Within r2SCAN+rVV10, Y2TeI2 in R-3m is found to have a magnetization M of 0.0 μB per atom.

Within DFT (r2SCAN), tetragonal B2 Mn2 Sc1 in I4/mmm, No. 139 is found to have a magnetization M of 0.0 μB per atom.

Within vdW-DF-cx, trigonal indium monosulfide in P3m1, No. 156 is found to have a magnetization M of 0.0 μB per atom.

tetragonal Fe5 Si7 in I4mm, No. 107 was studied in DFT (r2SCAN), where its magnetization M equals 0.4 μB per atom.

Within DFT (r2SCAN), trigonal Fe1 Ge2 La6 S14 in P3, No. 143 is found to have a magnetization M of 0.2 μB per atom.

tetragonal Pt5 V4 Zn1 in P4/mmm, No. 123 was studied in DFT (r2SCAN), where its magnetization M equals 0.0 μB per atom.

tetragonal Co2 Sc3 Zn1 in P4/mmm, No. 123 (spins antiparallel between neighbouring (110) planes) was studied in DFT (PBEsol), where its magnetization M equals 0.1 μB per atom.

Within hybrid DFT (HSE06), the orthorhombic Gd1 O4 Sr2 (100) surface in Pbam, No. 55 (12.2 Å thick film) is found to have a magnetization M of 0.9 μB per atom.

rhombohedral Co3 Cu1 Mo3 in R3m, No. 160 (at p = 8 GPa) was studied in N12, where its magnetization M equals 0.2 μB per atom.

Within DFT (r2SCAN), GdRu2B2 in Fddd (remark: the magnetic order is undecided) is found to have a magnetization M of 1.4 μB per atom.

tetragonal Am2 Ba1 Co1 S5 in I4/mcm, No. 140 was studied in DFT (r2SCAN), where its magnetization M equals 1.0 μB per atom.

rhombohedral Ca1 Mg1 S2 in R-3m, No. 166 was studied in hybrid DFT (HSE06), where its magnetization M equals 0.0 μB per atom.

Within DFT (r2SCAN), trigonal Ba1 Cr5 Fe3 in P-3m1, No. 164 (remark: the magnetic order is undecided) is found to have a magnetization M of 0.5 μB per atom.

Within r2SCAN+SOC, tetragonal Ni1 Pt2 Y1 in P4/mmm, No. 123 is found to have a magnetization M of 0.1 μB per atom.

Li2MnO2 in P-3m1 was studied in r2SCAN+U, where its magnetization M equals 0.0 μB per atom.

orthorhombic Cu4 O21 Sr7 Tc6 in Fmmm, No. 69 was studied in r2SCAN+U, where its magnetization M equals 0.0 μB per atom.